compound & symmetry & functional & result \\
\hline
Na$_{2}$Sn$_{2}$O$_{3}$ & R32 & HSE06 & volume of the conventional unit cell (hexagonal axes, Z = 3) 372.8 Å³ \\
TlMn$_{4}$AsS$_{3}$ & Amm2 & r²SCAN & volume of the conventional unit cell 449.6 Å³; number of formula units Z 2 \\
Cs$_{2}$NaLuI$_{6}$ & Fm-3m & N12 & volume of the conventional unit cell 1804 Å³; number of atoms in the cell 40 \\
Sr$_{10}$O(AsO$_{4}$)$_{6}$ & P-6 & r²SCAN & volume of the conventional unit cell 651.9 Å³; number of formula units Z 1 \\
Li$_{2}$NiBr$_{4}$ & Cmmm & r2SCAN+U & volume of the conventional unit cell 316.5 Å³; number of atoms in the cell 14; volume per atom 22.61 Å³ \\
Ni$_{7}$Cu$_{3}$ & C2/m & BEEF-vdW & volume of the conventional unit cell 227.4 Å³; number of atoms in the cell 20 \\
Sc4InN5 & Immm & HSE06 & volume of the conventional unit cell 231.0 Å³; number of formula units Z 2; volume per atom 11.55 Å³ \\
barium germanate (BaGeO$_{3}$) & Amm2 & PBE & volume of the conventional unit cell (10 atoms) 151.1 Å³ \\